ZrCo4Ga3 (R-3m) | r²SCAN | gallium 4p occupation number per atom: 2.4 | normalized first moment of the occupied Ga 4p projected density of states about EF: -4.06 eV
GaAu3Ca2 (Fmmm) | r²SCAN | gold 5d occupation number per atom: 9.8 | normalized first moment of the occupied Au 5d projected density of states about EF: -4.59 eV | gallium 4s occupation number per atom: 1.6 | normalized first moment of the occupied Ga 4s projected density of states about EF: -6.22 eV | gallium 4p occupation number per atom: 2.8 | normalized first moment of the occupied Ga 4p projected density of states about EF: -2.51 eV